First-principles data

Task: estimate the DFT (r2SCAN) result for Ag5Mg12Sr2 (space group R-3m, no. 166).
Answer: ε″ (interband, 3 eV) 6.0 and ε″ (interband, 5 eV) 1.9

Task: estimate the DFT (r2SCAN) result for CuPdSrSb2 (space group I-4m2, no. 119).
Answer: ε″ (interband, 0.5 eV) 22, ε″ (interband, 0.75 eV) 13, ε″ (interband, 1 eV) 9.2, ε″ (interband, 1.25 eV) 24, ε″ (interband, 1.5 eV) 20 and ε″ (interband, 2 eV) 12

Task: estimate the DFT (r2SCAN) result for NiMnSc (space group Imma, no. 74).
Answer: ε″ (interband, 0.5 eV) 35, ε″ (interband, 0.75 eV) 57, ε″ (interband, 1 eV) 43, ε″ (interband, 1.25 eV) 34, ε″ (interband, 1.5 eV) 30 and ε″ (interband, 2 eV) 19

Task: estimate the DFT (r2SCAN) result for VMnRu2 (space group P4/mmm).
Answer: ε″ (interband, 0.5 eV) 43, ε″ (interband, 0.75 eV) 44, ε″ (interband, 1 eV) 41, ε″ (interband, 1.25 eV) 48, ε″ (interband, 1.5 eV) 53 and ε″ (interband, 2 eV) 47

Task: estimate the DFT (r2SCAN) result for Ir3PtGa4 (space group P4/mmm).
Answer: ε″ (interband, 0.5 eV) 37, ε″ (interband, 0.75 eV) 39, ε″ (interband, 1 eV) 28, ε″ (interband, 1.25 eV) 17, ε″ (interband, 1.5 eV) 16 and ε″ (interband, 2 eV) 13

Task: estimate the DFT (r2SCAN) result for SrSbS3 (space group Pnma).
Answer: ε″ (interband, 0.5 eV) 16, ε″ (interband, 0.75 eV) 12, ε″ (interband, 1 eV) 4.9, ε″ (interband, 1.25 eV) 1.8, ε″ (interband, 1.5 eV) 5.0 and ε″ (interband, 2 eV) 6.9

Q: What does DFT (r2SCAN) give for Zn2CuLa2 (space group C2/m, no. 12)?
A: The ε″ (interband, 3 eV) is 8.1 and the ε″ (interband, 5 eV) is 5.3.

Task: estimate the DFT (r2SCAN) result for SnPdMg6 (space group P4/mmm, no. 123).
Answer: ε″ (interband, 0.5 eV) 119, ε″ (interband, 0.75 eV) 52, ε″ (interband, 1 eV) 42, ε″ (interband, 1.25 eV) 28, ε″ (interband, 1.5 eV) 31 and ε″ (interband, 2 eV) 20